Simulation summary

the study of a defect in DD-RSH-CAM (with r2SCAN's lattice and size correction) run on Na3Li3BeS4 in P63mc, Al on Be's site finished: E_C − E_D (DD-RSH-CAM) = 0.97 eV, defect acceptor level above the VBM (DD-RSH-CAM) = 4.75 eV, depth of the deepest CTL from the closest band edge (DD-RSH-CAM functional) = 0.97 eV